DFT results

With r2SCAN+rVV10, we obtain for Sc<sub>2</sub>ClF<sub>5</sub> in Imm2 a volume of the conventional unit cell of 255.0 Å³, a number of atoms in the cell of 16 and a volume per atom of 15.94 Å³.

Calculations on Li<sub>2</sub>CdSnS<sub>4</sub> in Pmn2<sub>1</sub> with HSE06+D3 yield a conventional cell volume (16 atoms) of 344.8 Å³ and a volume per atom of 21.55 Å³.

With r²SCAN, we obtain for Zr<sub>4</sub>Ti<sub>2</sub>BSb<sub>2</sub> in Amm2 a unit cell volume of 348.2 Å³ and a number of atoms in the cell of 18.

With r2SCAN+D3(BJ)-ATM, we obtain for WIrRhAl in I4/mmm a conventional cell volume of 222.9 Å³ and a number of formula units Z of 4.